Computed values

SevenNet-l3i5 (machine-learned potential) predicts that Ba2CaPbZr4O12 (I4/mmm, #139) (remark: doubtful: the cell and its end members may not have kept one structure) has an energy of mixing from BaPbZr2O6 and BaCaZr2O6 in the P4/mmm structure of 1.135 meV/atom.